Computed values

[DFT-r2SCAN] rhombohedral Ta14AuS2 [R-3, No. 148]: electronic DOS at the Fermi energy = 0.68 per eV per atom
[DFT-r2SCAN] ThRe4Si2 [Pnnm]: electronic DOS at the Fermi energy = 0.38 per eV per atom
[DFT-r2SCAN] VMoSb4 [Cm]: electronic DOS at the Fermi energy = 0.22 per eV per atom
[DFT-r2SCAN] rhombohedral Hf2GaN [R-3m, No. 166]: electronic DOS at the Fermi energy = 0.32 per eV per atom
[DFT-r2SCAN] PtGaSi [P4/nmm]: electronic DOS at the Fermi energy = 0.33 per eV per atom
[DFT-r2SCAN] orthorhombic Sr3Al11 [Immm, No. 71]: electronic DOS at the Fermi energy = 0.38 per eV per atom
[DFT-r2SCAN] orthorhombic Ba3Rh2In3 [Cmcm, No. 63]: electronic DOS at the Fermi energy = 0.69 per eV per atom
[DFT-r2SCAN] Gd3GaO [Pm-3m]: electronic DOS at the Fermi energy = 0.41 per eV per atom